First-principles data

Task: estimate the sX-LDA result for RbSnCl2I (P-1).
Answer: theoretical largest eigenvalue gap in the neighborhood of the Fermi level 2.421 eV and theoretical gap between the highest occupied and lowest unoccupied levels 2.421 eV

Q: What does DFT-LDA give for a (100)-oriented surface of TlSe-type InGaSe2 (12.2 Å film)?
A: The WF is 5.00 eV.

Task: estimate the r2SCAN meta-GGA result for tetragonal Zr2MnPd9 (#123).
Answer: DOS at the Fermi level 0.27 per eV per atom

Task: estimate the r²SCAN+U result for quadruple perovskite YbCu3Mn4O12.
Answer: formation energy from the elements -1.80 eV per atom

Task: estimate the linear response in r²SCAN result for hexagonal Cu7Ge2 (#189).
Answer: r2SCAN electron-phonon coupling strength 0.30

Task: estimate the r²SCAN+rVV10 with HSE06 band edges result for orthorhombic germanium monosulfide (001)/rhombohedral aluminum fluoride (01-12).
Answer: valence band lineup (GeS measured from AlF3) 7.61 eV and conduction band lineup (GeS measured from AlF3) -1.45 eV

Q: What does BEEF-vdW give for cubic BaZn4La (#216)?
A: The DOS within ~0.2 eV of EF is 0.867 states/eV per atom.

Q: What does r²SCAN+D3(BJ)-ATM give for monoclinic RbK2NaBr4 (#10) (-1.5% biaxial strain in the (001) plane)?
A: The static εr is 5.9.

Task: estimate the r2SCAN meta-GGA result for orthorhombic TiNb6Pt (#38) (remark: metallic, and in good metals electrons carry most of the heat).
Answer: K/μ 3.36, P-wave velocity VP 5.15 km/s, S-wave velocity VS 2.38 km/s, Debye-averaged speed of sound 2.68 km/s, Debye temperature (ΘD) 309 K and amorphous limit of the lattice thermal conductivity 0.83 W/mK

Q: What does r2SCAN meta-GGA give for hexagonal Mg4RhIrIn2 (#187)?
A: The L* is 79, the CIELAB red-green coordinate a* is -4, the b* is 6 and the C* (CIELAB color) is 7.

Q: What does r²SCAN+SOC give for a neutral Ag monovacancy (VAg) (16-fold site) in rhombohedral Pd7Ag6 (#166) (52-atom cell, Pd-rich) (remark: doubtful: it includes the strain energy of another functional's geometry)?
A: The defect formation energy is 1.56 eV.

Q: What does r²SCAN+U give for a (101)-oriented surface of tetragonal Ag2VF6 (#136) (terminated by Ag over F)?
A: The on-site magnetic moment μ of the outermost V atoms is 0.78 μ_B.

Q: What does HSEsol give for monoclinic SnTaNbO6 (#8)?
A: The theoretical E_gap is 3.05 eV.

Task: estimate the r2SCAN meta-GGA result for tetragonal V2FeIr (#123).
Answer: formation energy from the elements -0.26 eV per atom

Task: estimate the r2SCAN meta-GGA result for cubic Ca3Pd6In2 (#229).
Answer: stiffness matrix element C11 93.9 GPa, stiffness matrix element C12 63.4 GPa and stiffness matrix element C44 47.4 GPa

Task: estimate the r2SCAN meta-GGA result for trigonal MgRhIrO6 (#163).
Answer: magnetization 0.34 T and spin polarisation at the Fermi level 20 %